Simulation summary

1. ZnCd2Se3 in I212121: Stillinger-Weber (force field) conventional cell volume 598.9 Å³, number of formula units Z 4, volume per atom 24.96 Å³
2. Ti4O5 in I4/m, tetragonal: CHGNet 0.3.0 (machine-learned potential) volume of the unit cell 185.7 Å³, number of formula units Z 2
3. Ba3MnNb2O9 in P-3m1, trigonal: r²SCAN+U volume of the conventional unit cell (15 atoms) 211.1 Å³, volume per atom 14.07 Å³
4. Mg3Zn3S2Te4 in Cm, monoclinic: HSE volume of the unit cell (Z = 2) 663.4 Å³
5. C1b MnNiSb: optB86b-vdW unit-cell volume (12 atoms) 202.1 Å³
6. Sn3S4Se2 in Cm: PBE+D3(BJ) cell volume V 424.3 Å³, number of formula units Z 2, volume per atom 23.57 Å³
7. BaAl2ZrO6 in R32, rhombohedral: r²SCAN+rVV10 unit cell volume (hexagonal axes, 30 atoms) 322.6 Å³, volume per atom 10.75 Å³
8. CsRaBiThO6 in P4/nmm, tetragonal: r²SCAN cell volume V 346.4 Å³, number of formula units Z 2
9. Sn4TeSe7 in R3m: r²SCAN+rVV10 unit cell volume (hexagonal axes, 36 atoms) 994.7 Å³
10. SnSi2 in I41/amd, tetragonal: GFN1-xTB (tight binding) volume of the unit cell 300.2 Å³, number of formula units Z 4
11. CoCuAs in P4/nmm, tetragonal: MACE-MPA-0 (machine-learned potential) cell volume V 81.14 Å³, number of atoms in the cell 6
12. TiSi in P4/mmm, tetragonal: r²SCAN cell volume 28.54 Å³, number of atoms in the cell 2